Calculated properties

## C16H26B2N2O8 (P1)
r2SCAN+rVV10 results
⟨V_Bader⟩(C): 9.0 Å³
⟨V_Bader⟩(H): 4.9 Å³
⟨V_Bader⟩(B): 2.1 Å³
⟨V_Bader⟩(O): 18.2 Å³
⟨V_Bader⟩(N): 10.5 Å³

## non-crystalline W0.74B0.26
r²SCAN results
remark: a learned potential made the glass; not converged
S(300 K): -2.5 uV/K